DFT results

Crystal	Symmetry	Method	Remark	Result
VF2Cl2	P2/c, monoclinic	MS1	-	net moment per formula unit 1.0 μB
LaY2Ga	P4/mmm	r²SCAN	-	magnetic moment 0.00 μB/formula unit
MgSiAs2	Pna21, orthorhombic	r²SCAN	-	net magnetic moment 0.00 μB per formula unit
Co3NiHf8	P4/mmm, tetragonal	PBEsol	doubtful: two programs disagree under PBEsol; another spin order may be lower	total magnetic moment 1.16 μB per formula unit
RbAuO2	Pmmm	r²SCAN	-	net magnetic moment per f.u. 0.00 Bohr magnetons
Fe3Mn3SiBP	P-6, hexagonal	r²SCAN	-	total spin moment per formula unit 14.73 μB
TlCu12In6Al5S24	C2	r²SCANh	-	magnetic moment 0.00 μB per formula unit
Y5Ag	P4/mmm	r²SCAN	-	total spin moment 0.68 μB per formula unit
V2Mg3O8	Cmce, orthorhombic	HSE06	-	net magnetic moment 0.00 μB per formula unit
β-FeB	-	PBEsol	-	total spin moment 1.12 μB/formula unit
SnFe8Ta3	R3m, rhombohedral	PBEsol	another spin order may be lower	net magnetic moment 11.82 μB/formula unit
Cu2ZnCdMg2O6	Cm, monoclinic	PBE	another spin order may be lower	net magnetic moment 2.00 μB per formula unit
PrOCl	P4/nmm	TPSS	other calculations of this phase find no net moment	total magnetic moment 2.00 μB per formula unit
LiCuVO4	Imma	HSE06+D3	in its own antiferromagnetic order	net magnetic moment 0.00 μB per formula unit
AlTbGeTe	P3m1, trigonal	r²SCAN	4f moments left out	magnetic moment 0.00 μB per formula unit
MnUBa2S6	Fm-3m, cubic	optB88-vdW+U	another spin order may be lower	total spin moment per formula unit 5.0 μB
Zn2CdO3	Cc, monoclinic	r²SCAN+rVV10	-	total spin moment 0.00 μB per formula unit
Ga3Cu2	P4/mmm, tetragonal	r²SCAN	-	magnetic moment 0.00 μB per formula unit
PdCo2Fe5	R3m, rhombohedral	HSE06	another spin order may be lower	magnetic moment 19.60 μB/formula unit
Ti4O7	C2/m, monoclinic	r²SCAN+rVV10	-	net moment 0.00 μB/formula unit
Sn2Th	Cmcm, orthorhombic	r²SCAN	-	magnetic moment 0.00 μB/formula unit
Zr3Sc4O12	P-1, triclinic	r²SCAN	-	magnetic moment 0.00 μB/formula unit
PdCu2O4	I41/a, tetragonal	r²SCAN+U	the magnetic order is undecided	net moment per formula unit 0.33 μB
FeRuAg2O8	I-4	HSE06	another spin order may be lower	total magnetic moment 2.00 μB per formula unit
CuBF5	P21, monoclinic	r²SCAN	-	total magnetic moment per formula unit 0.00 μB
SnAgSr	Pnma, orthorhombic	r²SCAN	-	magnetic moment per formula unit 0.00 μB
Cu7PS6	P213, cubic	r²SCAN	-	magnetic moment per formula unit 0.00 μB
Co3RhPt2	R32	r²SCAN	-	total magnetic moment 7.55 μB per formula unit
SrBi2Se4	R-3m	r²SCAN+rVV10	-	net magnetic moment 0.00 μB per formula unit
Nb2MnCo2NiO9	P-3, trigonal	r²SCAN+rVV10	-	net moment 0.00 μB/formula unit
M'-TaLuO4	-	r²SCAN	-	net magnetic moment per f.u. 0.00 Bohr magnetons
La3UGe8	P-4m2	PBE	-	magnetic moment 2.93 μB per formula unit